{"compound": "geikielite (MgTiO3)", "space_group": "R-3", "system": "Gd substituting for Ti, 1 in 8", "method": "DFT (r2SCAN)", "cell spin magnetic moment [μ_B]": 6, "maximum local spin moment [μ_B]": 6.681}